When Ti2Ni2Ga (P42/mnm) is calculated with r²SCAN, the shortest Ni–Ni distance is 2.42 Å, the minimum titanium–nickel bond distance d_min is 2.42 Å and the minimum nickel–gallium bond distance d_min is 2.62 Å.
We ran r2SCAN+rVV10 on Sr2RhGa (R3m) and found that its minimum rhodium–gallium bond distance d_min is 2.47 Å, its minimum strontium–rhodium bond distance d_min is 3.24 Å and its minimum strontium–gallium bond distance d_min is 3.25 Å.
When Zr4RuRh3 (P4/mmm) is calculated with r²SCAN, the minimum zirconium–rhodium bond distance d_min is 2.83 Å and the minimum zirconium–ruthenium bond distance d_min is 2.83 Å.
We ran r2SCAN+rVV10 on K3MnPu2Se6 (C2/m) and found that its minimum manganese–selenium bond distance d_min is 2.78 Å, its minimum plutonium–selenium bond distance d_min is 2.87 Å and its minimum potassium–selenium bond distance d_min is 3.25 Å.